First-principles data

Compound; Space group; System; Functional; Result
orthorhombic HgAs2; Pna21; temperature: 300; r²SCAN; "largest principal value of the r2SCAN BTE lattice thermal conductivity tensor at 300 K 0.99 W m-1 K-1; direction-averaged phonon thermal conductivity of the isotopically pure crystal at 300 K from the Boltzmann transport equation with r2SCAN 0.81 W m-1 K-1; fractional four-phonon contribution to the inverse lifetime of heat-carrying phonons at 300 K from Boltzmann transport theory at the r2SCAN level 25.1 %; phonon MFP at 50% of cumulative κ_L at 300 K from the Boltzmann transport equation with r2SCAN 60.6 nm; a-axis lattice thermal conductivity at 300 K (r2SCAN, phonon BTE) 0.85 W m-1 K-1; lattice thermal conductivity along the b axis at 300 K (BTE, r2SCAN) 0.58 W m-1 K-1"
LaCeO2Cl2; P4mm; -; HSE; size of the largest magnetic moment inside any cerium atomic sphere 0.94 μ_B
Ba3AgBiO6; R-3c; at 300 K; r²SCAN; "cubic anharmonic force as a percentage of the harmonic force at classical thermal displacements 19; four-phonon scattering as a percentage of all scattering of heat-carrying phonons 23; percentage of lattice thermal conductivity from wave-like tunnelling 27"
tetragonal RuNiLaBaO6; I-4; -; r²SCAN+U; "Ru–O nearest-neighbor distance 1.96 angstrom; Ni–O nearest-neighbor distance 2.06 angstrom; La–O nearest-neighbor distance 2.49 angstrom; Ba–O nearest-neighbor distance 2.70 angstrom"